Simulation summary

DFT (LDA) run on Ga2Sn4BiAs [Aem2] (remark: doubtful: it includes the strain energy of another functional's geometry) finished: total energy with respect to the I-4-ordered phase = 8.873 meV per atom
DFT-HSE06 run on Cd2SnSiAs4 [Fmm2] (remark: doubtful: it includes the strain energy of another functional's geometry) finished: total energy with respect to the I-4-ordered phase = 54.60 meV per atom